La2InSn in Amm2 | r2SCAN | ρλ figure of merit along the worst transport axis 60.3 ×10⁻¹⁶ Ω m² | spin polarisation of the current 65 %
Mn2O3 in R-3 | r²SCAN+U | electron effective mass mn* (density of states) 1.8 m_e | electron effective density of states (Nc) at 300 K 6.1e+19 per cm³ | separation between the lowest conduction band and the next one of the same spin 0.00 eV | absolute energy difference between the majority- and minority-spin conduction band edges 1.77 eV | effective mass of holes 1.8 m_e | hole density-of-states effective mass 1.7 m_e
tetragonal CsPb2Br5 | r2SCAN | orientation-averaged shear modulus G 8.89 GPa | tensile modulus (isotropic) 22.2 GPa | isotropic Poisson ratio ν 0.247 | C11 31.5 GPa | C12 19.1 GPa | C13 7.5 GPa
Tl2LaCeS4 in P2/m | r²SCAN+rVV10 | me*[010] 3.9 m_e | me* (2° from [001]) 5.5 m_e | conduction-band effective mass 2° off the bc-plane normal 7.0 m_e
Y4AuSeS2 in P2/m | r2SCAN | ε″ (interband, 0.5 eV) 38 | ε″ (interband, 0.75 eV) 30 | ε″ (interband, 1 eV) 26 | ε″ (interband, 1.25 eV) 17 | ε″ (interband, 1.5 eV) 13 | ε″ (interband, 2 eV) 9.4
Ta9W in P21/m | r2SCAN | unscreened plasma frequency 5.51 eV | rms band velocity at the Fermi level 4.36 ×10⁵ m/s | ρ0 × λ 7.73 ×10⁻¹⁶ Ω m² | ħω_p,min 5.38 eV | maximum Drude plasma frequency 5.66 eV | resistivity–mean free path product along the best axis 7.19 ×10⁻¹⁶ Ω m²
RhZn2In in I-4m2 | r2SCAN | Rh-4d N(EF) per eV per Rh atom 0.50 | Zn-3d N(EF) per eV per Zn atom 0.009 | In-5s N(EF) per eV per In atom 0.041 | In-5p N(EF) per eV per In atom 0.33
Cu9SbAs2S12 in I-42m | HSEsol | density of states N(E) averaged over approximately EF ± 0.4 eV 0.005 states/eV per atom
La3Cu2Ag4 in C2/m | r2SCAN | L* (CIELAB colour) 81 | a* (CIELAB colour) 3 | b* 12 | C* (CIELAB color) 12
SrAg8Ga4 in C2/m, neutral Ag vacancy (V_Ag) (10-fold site), 26-atom cell, from the pure elements | r2SCAN | formation energy E_f 0.55 eV
Th4OsRhTe2 in P2/m | r²SCAN+rVV10 | R(450 nm) 45 % | R(550 nm) 40 % | R(633 nm) 43 % | R(650 nm) 43 %
AcScPuO6 in P-31c | HSE06 | calculated Eg (direct) 2.68 eV